{"compound": "Tl4InBr7 (thallium indium bromide)", "space_group": "C2/m, monoclinic", "method": "r2SCAN+rVV10 shifted to the HSE06 gap", "computed onset–gap separation (E_onset − E_gap) [eV]": 0.44, "direct absorption onset at α = 10 μm⁻¹ [eV]": 4.27, "α_direct at λ = 589 nm [per μm]": 0.00, "theoretical maximum power conversion efficiency of a 0.5 μm thick solar cell from direct absorption [%]": 5.2}
{"compound": "RbEuPSe4", "space_group": "P21/m", "method": "r2SCAN+rVV10 shifted to the HSE06 gap", "computed onset–gap separation (E_onset − E_gap) [eV]": 0.07, "direct absorption onset at α = 10 μm⁻¹ [eV]": 1.71, "α_direct at λ = 589 nm [per μm]": 15, "theoretical maximum power conversion efficiency of a 0.5 μm thick solar cell from direct absorption [%]": 26.5}
{"compound": "Fe5O(PO4)3", "space_group": "P21/m, monoclinic", "method": "r2SCAN+U shifted to the HSE06 gap", "computed onset–gap separation (E_onset − E_gap) [eV]": 0.15, "direct absorption onset at α = 10 μm⁻¹ [eV]": 4.17, "α_direct at λ = 589 nm [per μm]": 1.5, "theoretical maximum power conversion efficiency of a 0.5 μm thick solar cell from direct absorption [%]": 13.9}
{"compound": "Rb4Na2BiSb (rubidium sodium bismuth antimonide)", "space_group": "P-6m2, hexagonal", "method": "r2SCAN+rVV10 shifted to the HSE06 gap", "computed onset–gap separation (E_onset − E_gap) [eV]": 0.26, "direct absorption onset at α = 10 μm⁻¹ [eV]": 1.87, "α_direct at λ = 589 nm [per μm]": 30, "theoretical maximum power conversion efficiency of a 0.5 μm thick solar cell from direct absorption [%]": 15.5}